Simulation summary

With r²SCAN+rVV10 and r²SCAN, we obtain for trigonal Bi₂Ge₂S₅ in P3̄m1, #164 an average ion-clamped dielectric constant of 16.60.